{"compound": "TmMoO4F", "space_group": "P21/c", "method": "DFT (r2SCAN)", "mean Bader charge (Tm) [e]": 2.33, "mean Bader charge (Mo) [e]": 2.78, "mean Bader charge (O) [e]": -1.08, "mean Bader charge (F) [e]": -0.80}
{"compound": "TlIn3F10 (thallium indium fluoride)", "space_group": "Pmma, #51", "method": "DFT (r2SCAN)", "mean Bader charge (Tl) [e]": 0.92, "mean Bader charge (In) [e]": 2.24, "mean Bader charge (F) [e]": -0.76}
{"compound": "RbGd(SO4)2·H2O", "space_group": "P2_1/c, #14", "method": "DFT (r2SCAN)", "mean Bader charge (Rb) [e]": 0.91, "mean Bader charge (Gd) [e]": 2.33, "mean Bader charge (H) [e]": 0.64, "mean Bader charge (S) [e]": 4.09, "mean Bader charge (O) [e]": -1.41}
{"compound": "LaScNi2Ga2 intermetallic", "space_group": "P-3m1, #164", "method": "DFT (r2SCAN)", "mean Bader charge (La) [e]": 1.47, "mean Bader charge (Sc) [e]": 1.52, "mean Bader charge (Ni) [e]": -0.92, "mean Bader charge (Ga) [e]": -0.57}
{"compound": "LaPaTe4 (lanthanum protactinium telluride)", "space_group": "P2_1/m, #11", "method": "r2SCAN+rVV10", "mean Bader charge (La) [e]": 1.70, "mean Bader charge (Pa) [e]": 1.86, "mean Bader charge (Te) [e]": -0.89}
{"compound": "Co4Ge5 (cobalt germanide)", "space_group": "P2_1/m, #11", "method": "DFT (r2SCAN)", "mean Bader charge (Co) [e]": -0.14, "mean Bader charge (Ge) [e]": 0.11}
{"compound": "Y4Co4In intermetallic", "space_group": "C2/m, #12", "method": "DFT (r2SCAN)", "mean Bader charge (Y) [e]": 1.48, "mean Bader charge (Co) [e]": -1.30, "mean Bader charge (In) [e]": -0.72}
{"compound": "Cs2Hg3S4 (cesium mercury sulfide)", "space_group": "Ibam, #72", "method": "r2SCAN+rVV10", "mean Bader charge (Cs) [e]": 0.82, "mean Bader charge (Hg) [e]": 0.50, "mean Bader charge (S) [e]": -0.79}
{"compound": "Mg3In2Ga intermetallic", "space_group": "Cmmm, #65", "method": "DFT (r2SCAN)", "mean Bader charge (Mg) [e]": 1.46, "mean Bader charge (In) [e]": -1.39, "mean Bader charge (Ga) [e]": -1.59}
{"compound": "NaTl2SnBr5 (sodium thallium tin bromide)", "space_group": "Cmc2_1, #36", "method": "r2SCAN+rVV10", "mean Bader charge (Na) [e]": 0.88, "mean Bader charge (Tl) [e]": 0.69, "mean Bader charge (Sn) [e]": 1.16, "mean Bader charge (Br) [e]": -0.68}
{"compound": "Tb4Co3Ga16 intermetallic", "space_group": "P4/mmm, #123", "method": "DFT (r2SCAN)", "mean Bader charge (Tb) [e]": 1.39, "mean Bader charge (Co) [e]": -0.54, "mean Bader charge (Ga) [e]": -0.25}
{"compound": "Cr2GeVS6", "space_group": "R3, #146", "method": "DFT (r2SCAN)", "mean Bader charge (Cr) [e]": 1.41, "mean Bader charge (Ge) [e]": 1.35, "mean Bader charge (V) [e]": 1.43, "mean Bader charge (S) [e]": -0.93}
{"compound": "Sc2IrGa6 intermetallic", "space_group": "Cmmm, #65", "method": "DFT (r2SCAN)", "mean Bader charge (Sc) [e]": 1.47, "mean Bader charge (Ir) [e]": -1.51, "mean Bader charge (Ga) [e]": -0.24}
{"compound": "Zr3Pt12Ga intermetallic", "space_group": "P4/mmm, #123", "method": "DFT (r2SCAN)", "mean Bader charge (Zr) [e]": 1.96, "mean Bader charge (Pt) [e]": -0.57, "mean Bader charge (Ga) [e]": 0.95}
{"compound": "ZrAt2", "space_group": "P2_1/m, #11", "method": "r2SCAN+rVV10", "mean Bader charge (Zr) [e]": 1.15, "mean Bader charge (At) [e]": -0.58}
{"compound": "Cs2SrPu3O12 (cesium strontium plutonium oxide)", "space_group": "P-1, #2", "method": "r2SCAN+U", "mean Bader charge (Cs) [e]": 0.91, "mean Bader charge (Sr) [e]": 1.68, "mean Bader charge (Pu) [e]": 2.76, "mean Bader charge (O) [e]": -0.98}
{"compound": "TlHoSe2", "space_group": "R-3m", "method": "r2SCAN+rVV10", "mean Bader charge (Tl) [e]": 0.58, "mean Bader charge (Ho) [e]": 1.88, "mean Bader charge (Se) [e]": -1.23}
{"compound": "Ta3TeI4Cl3", "space_group": "P3m1", "method": "r2SCAN+rVV10", "mean Bader charge (Ta) [e]": 1.43, "mean Bader charge (Te) [e]": -0.46, "mean Bader charge (I) [e]": -0.49, "mean Bader charge (Cl) [e]": -0.63}
{"compound": "Ca3InP (calcium indium phosphide)", "space_group": "C2/m, #12", "method": "r2SCAN+rVV10", "mean Bader charge (Ca) [e]": 1.35, "mean Bader charge (In) [e]": -1.91, "mean Bader charge (P) [e]": -2.14}
{"compound": "HfZr5Co6", "space_group": "Immm", "method": "DFT (r2SCAN)", "mean Bader charge (Hf) [e]": 1.33, "mean Bader charge (Zr) [e]": 1.36, "mean Bader charge (Co) [e]": -1.36}
{"compound": "CsKAl2Cl8", "space_group": "R-3", "method": "r2SCAN+rVV10", "mean Bader charge (Cs) [e]": 0.89, "mean Bader charge (K) [e]": 0.88, "mean Bader charge (Al) [e]": 2.46, "mean Bader charge (Cl) [e]": -0.84}
{"compound": "SrAcAl3O7", "space_group": "Cmm2", "method": "DFT (r2SCAN)", "mean Bader charge (Sr) [e]": 1.65, "mean Bader charge (Al) [e]": 2.55, "mean Bader charge (Ac) [e]": 2.34, "mean Bader charge (O) [e]": -1.66}
{"compound": "MnTa2S6", "space_group": "P-1", "method": "r2SCAN+rVV10", "mean Bader charge (Mn) [e]": 1.28, "mean Bader charge (Ta) [e]": 2.17, "mean Bader charge (S) [e]": -0.94}
{"compound": "RaGa2Te4 (radium gallium telluride)", "space_group": "I422, #97", "method": "r2SCAN+rVV10", "mean Bader charge (Ra) [e]": 1.48, "mean Bader charge (Ga) [e]": 0.71, "mean Bader charge (Te) [e]": -0.73}